Calculated properties

Within vdW-DF, low cristobalite (silicon(IV) oxide) is found to have a cell volume (Z = 4) of 160.3 Å³. Within PBE0-1/3, GeB2ZrS3O3 (P1) is found to have a cell volume (10 atoms) of 174.9 Å³. YGe2 (I4/mmm, no. 139) was studied in OFR2, where its cell volume equals 134.5 Å³ and its number of atoms in the cell equals 6. Within r2SCAN, Ni2CuAgN (P4/mmm) is found to have a cell volume of 55.75 Å³ and a number of atoms in the cell of 5. HfZr2CN2 (I4/mmm, no. 139) was studied in SevenNet-l3i5 (machine-learned potential), where its cell volume (12 atoms) equals 149.3 Å³ and its volume per atom equals 12.44 Å³. rhombohedral perovskite lanthanum aluminium oxide was studied in PET-OMat-S (machine-learned potential), where its cell volume (hexagonal axes, Z = 6) equals 334.2 Å³ and its volume per atom equals 11.14 Å³. MnRbAs (P4/nmm, no. 129) was studied in r2SCAN+rVV10, where its cell volume equals 156.3 Å³ and its number of formula units Z equals 2. Within EAM (force field), FeCo (R-3m, no. 166) is found to have a cell volume (hexagonal axes, Z = 3) of 67.76 Å³. Within PBEsol, zircon-type lutetium(III) phosphate is found to have a cell volume of 274.8 Å³, a number of atoms in the cell of 24 and a volume per atom of 11.45 Å³. Within PBEsol, Mg2PBr (P-6m2) is found to have a cell volume of 96.99 Å³ and a number of atoms in the cell of 4. α-Zr (P63/mmc) was studied in r2SCAN+SOC, where its cell volume (2 atoms) equals 47.00 Å³ and its volume per atom equals 23.50 Å³. rock-salt sodium bromide (Fm-3m, no. 225) was studied in LDA, where its cell volume (Z = 4) equals 197.0 Å³.